Crystal  Symmetry  Case  Method  Remark  Result  lab value
BaCd2Sb4Sr  P4/nmm, tetragonal  (2,2) superlattice  HSE06  -  formation energy -0.7 eV/atom  -
La2NbIr4Ge3  P-4m2  -  r2SCAN  -  interband ε2 (0.5 eV) 48; interband ε2 (0.75 eV) 35; interband ε2 (1 eV) 28; interband ε2 (1.25 eV) 20; interband ε2 (1.5 eV) 19; interband ε2 (2 eV) 15  -
Na3FeF6  P21/c  -  r²SCAN+U shifted to the HSE06 gap  -  refractive index at long wavelengths 1.42; electronic permittivity 2.02; refractive index at 589 nm 1.43; birefringence at long wavelengths 0.005; birefringence at 589 nm 0.005; Abbe number 54  -
niningerite (MgS)  -  S-site vacancy  r²SCAN with HSE06 band edges  further charges may be stable  unpaired electrons (charge +2) 0.00; unpaired electrons (charge +1) 1; unpaired electrons (charge 0) 0.00  -
Na2O4U  P4/mmm, tetragonal  -  r²SCAN+rVV10  -  formation energy -2.7 eV/atom  Na2O4U (α, Pbam): formation enthalpy -452.5 kcal/mol (298 K)
Au3LaY  Cmcm, orthorhombic  -  r2SCAN  -  states at the Fermi level per eV per atom of its element (La 5d) 1.25; states at the Fermi level per eV per atom of its element (La 4f) 0.15; states at the Fermi level per eV per atom of its element (Y 4d) 1.15; states at the Fermi level per eV per atom of its element (Au 5d) 0.061  -
Fe4MnSc  F-43m, cubic  neutral Fe on the Mn site, 24-atom supercell  HSE06  -  density of states within about 0.4 eV of the Fermi level 0.568 states/eV per atom; spin polarisation near the Fermi level -64.79 %; net spin moment of the cell 53.56 μB; largest spin moment on one atom 4.049 μB  -
Al2GaMn  I4/mmm, tetragonal  -  RPA@PBEsol  doubtful: it includes the strain energy of another functional's geometry  formation energy -0.2 eV/atom  -